Simulation summary

* triclinic C8H8N6O12 (P-1): r²SCAN+rVV10 number of 2p electrons per carbon atom in filled states 2.3, band center ε_2p − E_VBM of occupied C states -4.83 eV, number of 1s electrons per hydrogen atom in filled states 0.7, band center ε_1s − E_VBM of occupied H states -4.21 eV, number of 2p electrons per oxygen atom in filled states 4.3, band center ε_2p − E_VBM of occupied O states -3.57 eV
* tetragonal Ni5Cu2SiB2 (P4/mbm): DFT-r2SCAN number of 3d electrons per nickel atom in filled states 8.9, EF-referenced center of mass of the occupied Ni 3d partial DOS -2.57 eV, number of 3d electrons per copper atom in filled states 9.7, EF-referenced center of mass of the occupied Cu 3d partial DOS -2.90 eV, number of 3p electrons per silicon atom in filled states 3.1, EF-referenced center of mass of the occupied Si 3p partial DOS -4.99 eV
* orthorhombic YMoFe11 (Imm2): DFT-r2SCAN number of 4d electrons per yttrium atom in filled states 2.4, EF-referenced center of mass of the occupied Y 4d partial DOS -2.30 eV, number of 4d electrons per molybdenum atom in filled states 5.4, EF-referenced center of mass of the occupied Mo 4d partial DOS -2.84 eV, number of 3d electrons per iron atom in filled states 6.7, EF-referenced center of mass of the occupied Fe 3d partial DOS -2.49 eV
* ZrCuGa2 (P4/mmm): DFT-r2SCAN number of 4p electrons per gallium atom in filled states 2.2, EF-referenced center of mass of the occupied Ga 4p partial DOS -3.30 eV
* monoclinic Hg2Mo5O16 (P2/c): DFT-r2SCAN number of 5d electrons per mercury atom in filled states 9.9, band center ε_5d − E_VBM of occupied Hg states -4.68 eV, number of 4d electrons per molybdenum atom in filled states 3.4, band center ε_4d − E_VBM of occupied Mo states -4.42 eV, number of 2p electrons per oxygen atom in filled states 4.7, band center ε_2p − E_VBM of occupied O states -2.87 eV
* hexagonal Zr3Cu2In3 (P-62m): DFT-r2SCAN number of 5p electrons per indium atom in filled states 2.3, EF-referenced center of mass of the occupied In 5p partial DOS -2.69 eV
* Na2TlPaTe4 (P2/m): r²SCAN+rVV10 number of 6s electrons per thallium atom in filled states 1.9, band center ε_6s − E_VBM of occupied Tl states -4.48 eV, number of 6p electrons per thallium atom in filled states 1.2, number of 6d electrons per protactinium atom in filled states 2.8, number of 5f electrons per protactinium atom in filled states 1.7, band center ε_5f − E_VBM of occupied Pa states -1.34 eV
* tetragonal Ag5Zn4Sn (P4/mmm): DFT-r2SCAN number of 4d electrons per silver atom in filled states 9.9, EF-referenced center of mass of the occupied Ag 4d partial DOS -5.31 eV, number of 3d electrons per zinc atom in filled states 10, EF-referenced center of mass of the occupied Zn 3d partial DOS -7.82 eV, number of 5s electrons per tin atom in filled states 1.6, EF-referenced center of mass of the occupied Sn 5s partial DOS -7.06 eV
* Sc5SbS4 (Immm): DFT-r2SCAN number of 3p electrons per sulfur atom in filled states 4.8, EF-referenced center of mass of the occupied S 3p partial DOS -5.53 eV
* Co3Ni (Cmmm): DFT-r2SCAN number of 3d electrons per cobalt atom in filled states 7.7, EF-referenced center of mass of the occupied Co 3d partial DOS -3.01 eV, number of 3d electrons per nickel atom in filled states 8.8, EF-referenced center of mass of the occupied Ni 3d partial DOS -2.45 eV
* tetragonal RhAg3Zn4 (P4/mmm): DFT-r2SCAN number of 4d electrons per rhodium atom in filled states 8.8, EF-referenced center of mass of the occupied Rh 4d partial DOS -2.36 eV, number of 4d electrons per silver atom in filled states 9.9, EF-referenced center of mass of the occupied Ag 4d partial DOS -5.44 eV, number of 3d electrons per zinc atom in filled states 10, EF-referenced center of mass of the occupied Zn 3d partial DOS -7.65 eV
* tetragonal Ca5AuIn4 (P4/mmm): DFT-r2SCAN number of 5d electrons per gold atom in filled states 9.8, EF-referenced center of mass of the occupied Au 5d partial DOS -4.39 eV, number of 5s electrons per indium atom in filled states 1.6, EF-referenced center of mass of the occupied In 5s partial DOS -5.32 eV, number of 5p electrons per indium atom in filled states 2.8, EF-referenced center of mass of the occupied In 5p partial DOS -1.62 eV
* monoclinic La4IrTe2S (P2/m): r²SCAN+rVV10 number of 5d electrons per lanthanum atom in filled states 2.1, EF-referenced center of mass of the occupied La 5d partial DOS -2.79 eV, number of 4f electrons per lanthanum atom in filled states 0.2, EF-referenced center of mass of the occupied La 4f partial DOS -2.38 eV, number of 5d electrons per iridium atom in filled states 8.0, EF-referenced center of mass of the occupied Ir 5d partial DOS -2.60 eV
* cubic Co3SnN (Fd-3m): DFT-r2SCAN number of 3d electrons per cobalt atom in filled states 7.8, EF-referenced center of mass of the occupied Co 3d partial DOS -1.86 eV, number of 5s electrons per tin atom in filled states 1.5, EF-referenced center of mass of the occupied Sn 5s partial DOS -7.93 eV, number of 5p electrons per tin atom in filled states 2.7, EF-referenced center of mass of the occupied Sn 5p partial DOS -3.51 eV
* rhombohedral Ba2SrTeO6 (R-3): DFT-r2SCAN number of 5p electrons per barium atom in filled states 5.9, band center ε_5p − E_VBM of occupied Ba states -10.73 eV, number of 5s electrons per tellurium atom in filled states 0.7, band center ε_5s − E_VBM of occupied Te states -8.36 eV, number of 5p electrons per tellurium atom in filled states 1.2, band center ε_5p − E_VBM of occupied Te states -4.49 eV
* trigonal Cs2SnO12H6 (P-3): r²SCAN+rVV10 number of 2p electrons per oxygen atom in filled states 4.5, band center ε_2p − E_VBM of occupied O states -3.68 eV, number of 1s electrons per hydrogen atom in filled states 0.3, band center ε_1s − E_VBM of occupied H states -6.85 eV